* Zn3CdHg2S6 (P1): DFT-r2SCAN unit cell volume (Z = 1) 269.3 Å³, volume per atom 22.44 Å³
* tetragonal ordered Cd0.5Zn0.5Te (P-4m2): DFT-PBEsol unit cell volume 124.1 Å³, number of atoms in the cell 4
* tetragonal Ti2MoNi (P4/mmm): MS-PBEl conventional cell volume (4 atoms) 58.51 Å³
* Co4Ni3Pd (P-6m2): EAM (force field) unit cell volume (Z = 1) 92.83 Å³, volume per atom 11.60 Å³
* tetragonal W2AlSi3 (P4mm): DFT-r2SCAN unit cell volume (6 atoms) 82.90 Å³
* CsBaCoFeO4 (C2/m): DFT-r2SCAN volume of the conventional unit cell (Z = 4) 549.1 Å³
* tetragonal Cs2BaPbI6 (P4/mmm): DFT-PBE unit cell volume (10 atoms) 572.7 Å³
* HfAu2Al (P63/mmc): DFT-r2SCAN unit-cell volume (8 atoms) 145.6 Å³
* Hg7Al (Fm-3m): DFT-r2SCAN unit-cell volume 793.9 Å³, number of atoms in the cell 32
* monoclinic GaAl3N4 (Cm): DFT-r2SCAN unit cell volume 170.4 Å³, number of formula units Z 2, volume per atom 10.65 Å³
* cubic EuAl3B (Pm-3m): DFT-r2SCAN cell volume V 89.45 Å³, number of formula units Z 1, volume per atom 17.89 Å³
* Y3RhNi (P21/m): PET-OMat-S (machine-learned potential) unit-cell volume 230.8 Å³, number of atoms in the cell 10